Calculated properties

TM run on SrLaCd2Si2 in Pmma (remark: doubtful: it includes the strain energy of another functional's geometry) finished: E_form = -0.4 eV/atom
r²SCAN run on V3WRe in I4mm finished: E_form = -0.3 eV/atom
HSE run on Pb3BiV3O12 in Cc finished: E_form = -2.0 eV/atom
r²SCAN run on Ce3GeO8 in I-42m finished: E_form = -3.2 eV/atom
r²SCAN run on Ba4NiAgO8 in Cmmm finished: E_form = -2.0 eV/atom
r²SCAN run on LiHoCdP2 in P-3m1 finished: E_form = -1.1 eV/atom
rev-vdW-DF2 run on In2B2Sb3As in P3m1 finished: E_form = 0.4 eV/atom
DFT-LDA run on Hf2Ti2Se5S3 in P1 (remark: doubtful: it includes the strain energy of another functional's geometry) finished: E_form = -1.4 eV/atom
optB86b-vdW run on tetragonal sodium thiophosphate finished: E_form = -1.0 eV/atom
r2SCAN+rVV10 run on Y5Bi4Sb in I4/m finished: E_form = -1.2 eV/atom
GGA-PBEsol run on La2Au in Fm-3m finished: E_form = -0.3 eV/atom
r²SCAN run on Na4LiInO4 in C2 finished: E_form = -1.5 eV/atom